Computed values

With GGA-PBEsol, we obtain for intermetallic LaBe2Al (R3m, rhombohedral) a total spin moment of 0.00 μB per formula unit.
Calculations on Zn4Te3Se (P-43m, cubic) with HSE yield a total spin moment of 0.00 μB per formula unit.
With GGA-PBE, we obtain for LiMnNbO4 (P4322) (remark: another spin order may be lower) a total spin moment of 5.00 μB per formula unit.
With GGA-PBEsol, we obtain for NiAs-type titanium arsenide a total spin moment of 0.00 μB per formula unit.
Calculations on the manganese vanadium molybdenum oxide MnVMoO6 (Pc, monoclinic) with r²SCAN yield a total spin moment of 6.00 μB per formula unit.
With vdW-DF-cx, we obtain for the chromium molybdenum iron silicide CrMo2Fe6Si3 (Immm, orthorhombic) (remark: another spin order may be lower) a total spin moment of 5.47 μB per formula unit.
With GGA-PBEsol, we obtain for intermetallic NiFe (Fmmm, orthorhombic) (remark: another spin order may be lower) a total spin moment of 3.13 μB per formula unit.
Calculations on orthorhombic arsenic(V) oxide with r²SCAN yield a total spin moment of 0.00 μB per formula unit.
With r2SCAN+rVV10, we obtain for the thallium cadmium zirconium selenide Tl2CdZrSe4 (I-42m, tetragonal) a total spin moment of 0.00 μB per formula unit.
With r²SCAN, we obtain for the ruthenium rhodium arsenide RuRhAs2 (Pmn21, orthorhombic) a total spin moment of 0.00 μB per formula unit.
Calculations on beta-TeVO4 (P21/c) with r²SCAN yield a total spin moment of 1.00 μB per formula unit.
With HSE, we obtain for low-temperature lithium arsenate a total spin moment of 0.00 μB per formula unit.